First-principles data

KGeH2 [P1] by r²SCAN → unit cell volume 157.4 Å³, number of atoms in the cell 8
trigonal WMo2 [P-3m1, trigonal] by EAM (force field) → cell volume V (Z = 1) 47.40 Å³